FeGe2 (space group I4/mcm) by B3LYP → m_spin(Fe) 2.60 μ_B [expt.: ordered moment 1 μB (for Fe, 4.2 K, approximate)]